Simulation summary

At the PET-OMat-S+D3(BJ) (machine-learned potential) level, In4AlGaP3As3 (space group Cm) shows a conventional cell volume of 602.0 Å³ and a number of formula units Z of 2.

At the PBE level, tetragonal Al2LuO6Y (space group No. 123) shows a conventional cell volume of 101.1 Å³, a number of atoms in the cell of 10 and a volume per atom of 10.11 Å³.

At the MS-B86bl level, tetragonal MgNi3WZn (space group No. 139) shows a conventional cell volume (Z = 4) of 305.3 Å³ and a volume per atom of 12.72 Å³.

At the optB86b-vdW level, Sr3SnS (space group Pm-3m) shows a conventional cell volume (Z = 1) of 176.5 Å³ and a volume per atom of 35.31 Å³.

At the r2SCAN level, hexagonal B6Cd3Ti4 (space group No. 187) shows a conventional cell volume (13 atoms) of 155.6 Å³.

According to r2SCAN, tetragonal CaFeNiP2 (space group No. 119) has a conventional cell volume of 148.2 Å³ and a number of atoms in the cell of 10.

According to PET-MAD-S 1.6 (machine-learned potential), tetragonal KMgSb (space group No. 129) has a conventional cell volume of 190.2 Å³, a number of atoms in the cell of 6 and a volume per atom of 31.69 Å³.

According to PET-OMat-S (machine-learned potential), tetragonal Si2SrY2 (space group No. 99) has a conventional cell volume of 183.7 Å³ and a number of atoms in the cell of 5.

According to SevenNet-0 (machine-learned potential), cubic IrMn3N (space group No. 221) has a conventional cell volume (Z = 1) of 59.34 Å³.

According to SevenNet-l3i5+D3(BJ) (machine-learned potential), monoclinic MgO2Zn (space group No. 8) has a conventional cell volume of 288.6 Å³ and a number of formula units Z of 6.

At the r2SCAN+U level, CsFe2O4 (space group C2) shows a conventional cell volume (28 atoms) of 540.7 Å³ and a volume per atom of 19.31 Å³.

At the r2SCAN level, orthorhombic Cu3La2Sn6 (space group No. 63) shows a conventional cell volume of 1049 Å³ and a number of formula units Z of 4.

According to r2SCAN, MgSO4 (space group Pmn21) has a conventional cell volume (12 atoms) of 128.4 Å³.

At the PET-OMAD-S (machine-learned potential) level, FeB-type SiTi (space group No. 62) shows a conventional cell volume (Z = 4) of 116.0 Å³.

At the optPBE-vdW level, NiSeO4 (space group Cmcm) (remark: not the ground state) shows a conventional cell volume (Z = 4) of 287.9 Å³.

According to SevenNet-l3i5 (machine-learned potential), tetragonal AlBCu2O4 (space group No. 82) has a conventional cell volume (Z = 2) of 156.2 Å³.

At the r2SCAN+D3(BJ) level, cubic BeC2Mg3 (space group No. 224) shows a conventional cell volume (12 atoms) of 139.3 Å³.

According to r2SCAN+U, RbCrV3O8 (space group Cm) has a conventional cell volume of 293.5 Å³ and a number of formula units Z of 2.

At the PET-OMAD-S (machine-learned potential) level, trigonal ordered Sc0.5Ga0.5N (space group No. 156) shows a conventional cell volume (12 atoms) of 153.1 Å³.

According to HSE06, monoclinic In2S2Se3 (space group No. 8) has a conventional cell volume of 375.4 Å³, a number of atoms in the cell of 14 and a volume per atom of 26.81 Å³.

At the PET-OMat-S (machine-learned potential) level, hexagonal Al5Mn (space group No. 189) shows a conventional cell volume of 86.63 Å³ and a number of formula units Z of 1.

According to r2SCAN, orthorhombic C4Ta3Ti (space group No. 65) has a conventional cell volume (Z = 2) of 174.8 Å³.

According to r2SCAN+rVV10, orthorhombic Ac2N3Pt (space group No. 71) has a conventional cell volume (Z = 2) of 202.1 Å³ and a volume per atom of 16.84 Å³.

At the r2SCAN level, hexagonal AcCsS2 (space group No. 194) shows a conventional cell volume (Z = 2) of 281.5 Å³.